DFT results

r2SCAN meta-GGA gives B2 cesium bromide a volume per atom of 41 Å^3/atom.
Experimentally, NaBr (Fm-3m) has a zone-centre LO phonon of 202 cm⁻¹ (NaCl type, infrared reflection analysis) and a Debye temperature of 224 K (NaCl structure, from elastic constants, near 0 K). r2SCAN+rVV10 gives rock-salt sodium bromide a high-frequency edge of the phonon DOS of 214 cm⁻¹, a maximum ω_LO(Γ) of 214 cm⁻¹, an average phonon wavenumber of 118 cm⁻¹, a first-moment Debye temperature of 227 K, a largest phonon band gap of 22 cm⁻¹ and a zero-point energy correction of 22.0 meV per atom.
r2SCAN+rVV10 gives C11H12AgBrN2 (space group P-1, triclinic) an elastic constant C24 of 4.3 GPa, an elastic constant C25 of -1.1 GPa, an elastic constant C26 of -0.3 GPa, an elastic constant C34 of 4.6 GPa, an elastic constant C35 of 1.7 GPa and an elastic constant C36 of 0.4 GPa.
r2SCAN+rVV10 predicts that HgGeSb2 (space group I-42d, tetragonal) has a volume per atom of 31 Å^3/atom.
r2SCAN+U and HSE06 gives CsTiF4 (space group P4/nmm, tetragonal) a max. polar LO freq. of 676 cm⁻¹.
r2SCAN meta-GGA gives Ti2MnFe (space group P4/mmm, tetragonal) a λ at the reflectance dip of 560 nm and a reflectance at the dip of 46 %.
r2SCAN meta-GGA predicts that V4Mn3Fe (space group Im-3m, cubic) has a mean energy for a set of vacant lattice sites of 2.70 eV.
PET-OMat-S (machine-learned potential) gives CrMnCu6 (space group P4/mmm, tetragonal) (remark: not the ground state) a compression modulus of 116 GPa.
r2SCAN+rVV10 gives melt-quenched amorphous Ta0.53La0.21Si0.18Ti0.08O2.16 (remark: a learned potential made the glass) a Cahill-Watson-Pohl minimum thermal conductivity at T = 300 K of 0.74 W/(m K), a Cahill–Pohl κ_min in the high-temperature limit of 0.80 W/(m K), a longitudinal elastic wave speed of 4.05 km/s and a transverse elastic wave velocity of 2.18 km/s.
DFT-LDA predicts that the ZrBi(130) surface (space group Cmcm, orthorhombic) has a WF of 4.3 eV.
r2SCAN+U gives K2EuGeSe5 (space group P21/c) a mean combined spin moment of each Eu atom and the polarization it induces of 6.97 μB.
r2SCAN meta-GGA gives Pd7Bi2Se2 (space group C2/m, monoclinic) a free-carrier plasma energy without interband screening of 3.66 eV, a minimum Drude plasma frequency over polarization directions of 3.08 eV, an energy of the lowest-lying plasmon of 11.03 eV, a plasmonic quality factor −ε_1/ε_2 at 633 nm of 0.01, a solar absorptivity of the opaque material of 43 % and a visible light transmission (VLT) through a 10 nm film of 25 %.
r2SCAN meta-GGA gives Mn3Fe3Si2 (space group R3m, rhombohedral) a largest magnetic moment from the spin density integrated over an atomic sphere of 3.01 μB.
SevenNet-l3i5 (machine-learned potential) predicts that CaMn2P2 (space group P-3m1, trigonal) (+0.75% uniaxial strain along [0001]) (remark: without LO-TO splitting) has a top zone-centre optical mode of 355 cm⁻¹.
r2SCAN meta-GGA gives Rb2VCl2Br4 (space group I4/mmm) (spins parallel) a magnetic moment per atom of 0.1 μB per atom.
r2SCAN and r2SCAN+rVV10 gives Tl3TaS4 (space group I-43m, cubic) (remark: signs depend on the cell's orientation) an electro-optic tensor element r41 of 0.20 pm/V.
DFT-LDA predicts that an isolated sheet of nickel(II) chloride (NiCl2) has a CBM depth below vacuum of 5.7 eV.
LAK predicts that In8AsP3Sb4 (space group C2) has a theoretical minimum vertical band gap of 0.674 eV.
r2SCAN meta-GGA gives La5Ge3 (space group P63/mcm, hexagonal) a crystal density of 6.17 g/cc, a signed distance to the hull of all other phases (positive above) of 45 meV per atom, a cohesive energy per atom of 4.72 eV atom⁻¹ and a DOS(E_F) of 0.68 per eV per atom.
r2SCAN+rVV10 gives KCuMnTe3 (space group P21/m, monoclinic) a bare plasma frequency ω_pl of 2.06 eV, an RMS Fermi velocity of 3.13 ×10⁵ m/s, an electrical resistivity times electron MFP of 41.3 ×10⁻¹⁶ Ω m², a minimum plasma frequency of 0.75 eV, a largest principal value of ω_p of 2.76 eV and a ρλ product along the best axis of 25.3 ×10⁻¹⁶ Ω m².
r2SCAN meta-GGA predicts that CaMgRh (space group Pnma, orthorhombic) has an average Bader volume of Ca of 14.4 Å3, an average Bader volume of Mg of 8.0 Å3 and an average Bader volume of Rh of 40.6 Å3.
DFT-LDA predicts that MoNiSn (space group P63/mmc) (on the lattice of NbNiSn) has a D(E) averaged from about 0.2 eV below to about 0.2 eV above E_F of 1.351 states/eV per atom and a largest on-site spin moment of 0.000 μB.
HSE06 hybrid DFT predicts that HgInAlSe4 (space group I-4, tetragonal) has a theoretical minimum vertical gap between the valence and conduction bands of 1.86 eV, a theoretical energy gap including spin-orbit interaction of 1.72 eV and a theoretical smallest same-k valence-to-conduction gap with SOC of 1.72 eV.
HSE03 gives W3Pd2 (space group I4/mmm) a D(E) averaged from about 0.2 eV below to about 0.2 eV above E_F of 0.622 states/eV per atom.
HSEsol gives Cs2CuInCl6 (space group I4/mmm, tetragonal) a theoretical minimum vertical gap between the valence and conduction bands of 2.14 eV and a crystal density of 4.02 g/cc.
r2SCAN meta-GGA gives Ca4RhBi (space group C2/c, monoclinic) an elastic constant C11 of 57.4 GPa, an elastic constant C12 of 12.3 GPa, an elastic constant C13 of 16.1 GPa, an elastic constant C22 of 53.4 GPa, an elastic constant C23 of 16.9 GPa and an elastic constant C33 of 65.3 GPa.
r2SCAN+SOC gives lucabindiite (KAs4O6Cl) a spin splitting of the valence band of 0.00 meV, a linear-in-k valence-band spin-splitting parameter of 0.00 eV Å, a conduction-band spin splitting of 0.00 meV and a coefficient α of the linear-in-k spin splitting in the conduction band of 0.00 eV Å.
r2SCAN meta-GGA predicts that Sc5Rh6Sn (space group Cmmm, orthorhombic) has a scandium 3d occupation number per atom of 1.8, an E_F-referenced center of mass of the occupied Sc 3d partial DOS of -2.85 eV, a rhodium 4d occupation number per atom of 8.4, an E_F-referenced center of mass of the occupied Rh 4d partial DOS of -3.00 eV, a tin 5s occupation number per atom of 1.3 and an E_F-referenced center of mass of the occupied Sn 5s partial DOS of -8.81 eV.
r2SCAN's bands fitted to HSE06's (with spin-orbit coupling) predicts that PoSe2 (space group P-3m1, trigonal) (temperature: 300, bands: hse06, carriers: electrons, doping: 19) has a HSE06+SOC band gap of the bands used of 0.16 eV.
r2SCAN meta-GGA predicts that CoPdAl2 (space group P4/mmm, tetragonal) has a spontaneous magnetization of 0.25 T and a degree of spin polarisation at the Fermi energy of 22 %.
r2SCAN meta-GGA gives ScZrCSe (space group P-3m1, trigonal) a V_zz(Sc) of 0.84 ×10²¹ V/m², a Sc quadrupolar asymmetry parameter η_Q of 0.00, a magnitude of e²qQ/h at the Sc site of 4.46 MHz, a highest Sc NQR frequency of 0.955 MHz, a V_zz(Zr) of 0.80 ×10²¹ V/m² and a Zr quadrupolar asymmetry parameter η_Q of 0.00.
r2SCAN meta-GGA predicts that Y8Ge3Se4S (space group R-3m, rhombohedral) has a shear elastic modulus of 51.6 GPa, a Young's modulus of 126 GPa, a Poisson's ratio of 0.22, a crystal density of 5.42 g/cc, a bulk modulus of elasticity of 75.8 GPa and a universal anisotropy factor A_U of 0.51.